Calculated properties

Calculations on ScAgCuAl (F-43m) with rMS-RPBEl yield a cell volume V (16 atoms) of 263.2 Å³. Calculations on TaCu intermetallic (P4/nmm) with r2SCAN+rVV10 yield a cell volume V of 59.36 Å³ and a number of atoms in the cell of 4.